First-principles data

At the r2SCANh level, BaGa2GeS6 (space group P1, No. 1) shows a conventional cell volume of 235.7 Å³ and a number of atoms in the cell of 10.
At the GGA-PBEsol level, Li2ThGeSe4 (space group P2/m, No. 10) shows a conventional cell volume of 181.5 Å³, a number of formula units Z of 1 and a volume per atom of 22.69 Å³.
According to r2SCAN meta-GGA, Ca2MgTeSe2 (space group Immm, No. 71) has a conventional cell volume (Z = 2) of 313.7 Å³ and a volume per atom of 26.14 Å³.
According to PET-OMAD-S (machine-learned potential), wolframite-type MgWO4 (space group P2/c) has a conventional cell volume (12 atoms) of 131.6 Å³.
According to SevenNet-0 (machine-learned potential), ZrSiC2 (space group P3m1, No. 156) has a conventional cell volume (8 atoms) of 106.7 Å³ and a volume per atom of 13.34 Å³.
According to r2SCAN meta-GGA, ordered BeTe0.75Se0.25 (space group P-4m2, No. 115) has a conventional cell volume of 169.8 Å³ and a number of atoms in the cell of 8.
According to r2SCAN meta-GGA, LaLuF6 (space group C2, No. 5) has a conventional cell volume of 592.8 Å³ and a number of atoms in the cell of 48.
At the DFT-LDA level, GaAl2N2As (space group P21) shows a conventional cell volume (Z = 2) of 161.7 Å³.
According to r2SCAN meta-GGA, BiCrO4Cl (space group C2/m) has a conventional cell volume of 480.8 Å³ and a number of formula units Z of 4.
According to r2SCAN meta-GGA, Mg3Pt2Ga4 (space group C2/m, No. 12) has a conventional cell volume of 301.1 Å³, a number of formula units Z of 2 and a volume per atom of 16.73 Å³.
According to HSE06 hybrid DFT, BaSrPt2Te2 (space group Imm2, No. 44) has a conventional cell volume of 665.9 Å³ and a number of atoms in the cell of 24.
At the HSE06+D3(BJ) level, NbTi2Se6 (space group R-3, No. 148) shows a conventional cell volume (hexagonal axes, 27 atoms) of 541.0 Å³.